{"formula": "rocksalt cesium fluoride", "case": "-2% biaxial strain in the (001) plane", "xc": "DFT-PBEsol", "me* [mₑ]": 0.40}
{"formula": "C5Si3Ti2", "sg": "#156", "case": "+2.4% uniaxial strain along [1-100], other dimensions held", "xc": "DFT-PBE", "me* [mₑ]": 0.83}
{"formula": "ordered Mg0.5Zn0.5Te", "sg": "#160", "xc": "LAK", "me* [mₑ]": 0.15}
{"formula": "ZnSiN2 (zinc silicon nitride)", "sg": "#166", "case": "+0.8% biaxial strain in the (0001) plane", "xc": "mBJ", "me* [mₑ]": 0.46}
{"formula": "C (carbon)", "sg": "#227", "case": "-0.8% biaxial strain in the (001) plane", "xc": "WC", "me* [mₑ]": 0.39, "measured": "unstrained C (diamond, Fd-3m): electron mass = 0.386 m_e (single crystal, conductivity, time-resolved cyclotron resonance)"}
{"formula": "As2CdGeK", "sg": "#2", "xc": "r²SCAN+rVV10", "me* [mₑ]": 0.44}
{"formula": "ScGaAlN3", "sg": "I4mm", "case": "+4.5% shear strain between [110] and [001]", "xc": "SCAN", "remark": "doubtful", "me* [mₑ]": 0.31}
{"formula": "AgI6MgSc", "sg": "#146", "xc": "r²SCAN+rVV10", "me* [mₑ]": 2.21}
{"formula": "VOBr (vanadium(III) oxybromide)", "sg": "#59", "xc": "r²SCAN+rVV10", "me* [mₑ]": 3.76}
{"formula": "Mg2P2Zn", "sg": "#156", "xc": "DFT-r2SCAN", "me* [mₑ]": 0.28}
{"formula": "3C-silicon carbide", "xc": "SCAN", "me* [mₑ]": 0.29, "measured": "electron mass = 0.31 m_e (zincblende)"}
{"formula": "CaO (calcium oxide)", "xc": "DFT-PBEsol", "me* [mₑ]": 0.55, "measured": "CaO (phase not stated): electron mass = 0.68 m_e (700 to 800 K, polaron, Hall mobility)"}
{"formula": "CdTe (cadmium telluride)", "case": "+1.5% uniaxial strain along [001]", "xc": "DFT-PBE", "me* [mₑ]": 0.05, "measured": "unstrained CdTe (zincblende, F-43m): electron mass = 0.11 m_e (300 K)"}
{"formula": "C2HfSi", "sg": "#160", "case": "+2% uniaxial strain along [0001]", "xc": "rSCAN", "me* [mₑ]": 0.62}
{"formula": "CaGaAlO4", "sg": "Imma", "xc": "DFT-r2SCAN", "me* [mₑ]": 0.36}
{"formula": "γ-copper(I) bromide", "sg": "#216", "xc": "GLLB-SC", "me* [mₑ]": 0.21, "measured": "electron mass = 0.21 m_e (zinc blende)"}
{"formula": "AgScSe2", "sg": "#164", "case": "-0.75% biaxial strain in the (0001) plane", "xc": "DFT (LDA)", "remark": "doubtful: the gap is so narrow that the bands may be inverted", "me* [mₑ]": 0.36}
{"formula": "MgCN2", "sg": "R-3m", "case": "-1.2% biaxial strain in the (0001) plane", "xc": "GLLB-SC", "me* [mₑ]": 1.03}
{"formula": "Ruddlesden-Popper strontium orthotitanate", "sg": "#139", "case": "-3% biaxial strain in the (001) plane", "xc": "DFT-PBEsol", "remark": "doubtful", "me* [mₑ]": 0.54}
{"formula": "LuO8Ta2Y", "sg": "#3", "case": "+2.4% biaxial strain in the (010) plane", "xc": "SCAN", "me* [mₑ]": 1.89}
{"formula": "Ca4SO3", "sg": "Pm-3m", "xc": "DFT-PBE", "me* [mₑ]": 0.52}
{"formula": "FI3Rb4", "sg": "#221", "xc": "WC", "me* [mₑ]": 0.37}
{"formula": "InP (indium phosphide)", "case": "at 8 GPa", "xc": "DFT-PBEsol", "me* [mₑ]": 0.08, "measured": "InP (F-43m) at ambient pressure: electron mass = 0.077 m_e (at Γ)"}
{"formula": "Bi2Na3Y", "sg": "#164", "xc": "r²SCAN+rVV10", "me* [mₑ]": 0.56}
{"formula": "In2PbS4", "sg": "#62", "xc": "DFT-r2SCAN", "me* [mₑ]": 0.82}
{"formula": "zincblende boron phosphide", "case": "at 6 GPa", "xc": "DFT-PBE", "me* [mₑ]": 0.31, "measured": "BP (zincblende, F-43m) at ambient pressure: electron mass = 0.67 m_e (300 K)"}
{"formula": "kesterite Cu2ZnGeS4", "sg": "I-4", "xc": "DFT-r2SCAN", "me* [mₑ]": 0.22}
{"formula": "cristobalite-type BAsO4", "sg": "I-4", "xc": "DFT-r2SCAN", "me* [mₑ]": 0.65}
{"formula": "Ga3In3Se4Te2", "sg": "#8", "xc": "revTPSS", "me* [mₑ]": 0.09}
{"formula": "Al3As2P", "sg": "#156", "xc": "DFT-PBE", "me* [mₑ]": 0.33}
{"formula": "T2-Al2C2Mg", "case": "-0.8% biaxial strain in the (11-20) plane", "xc": "DFT-PBEsol", "me* [mₑ]": 0.36}
{"formula": "CdCl2-type cadmium bromide", "sg": "#166", "case": "+4.5% uniaxial strain along [11-20]", "xc": "r²SCAN+D3(BJ)", "me* [mₑ]": 0.29}